{"formula": "HgI4Tl2", "sg": "Fd-3m", "xc": "r²SCAN+rVV10", "magnetic moment per formula unit [μB]": 0.00}
{"formula": "Ba4Cl2O20Rb2Sr2Ti7", "sg": "Fmm2", "xc": "r²SCAN+rVV10", "total spin moment [μB per formula unit]": 0.00}
{"formula": "AsSU", "sg": "I4/mmm", "xc": "N12", "magnetic moment [μB/formula unit]": 2.26}
{"formula": "F8H2Mo", "sg": "C2", "xc": "r²SCAN+rVV10", "net magnetic moment [μB/formula unit]": 0.00}